First-principles data

- orthorhombic Ga₂TaYAs₂ (F222, orthorhombic): DFT-PBE unit cell volume (24 atoms) 447.8 Å³